Computed values

HSE06 with spin-orbit coupling where it matters, at 300 K run on MgZnBe2Te4 (C2221, No. 20) finished: m*_DOS,h (HSE06) = 0.52 m₀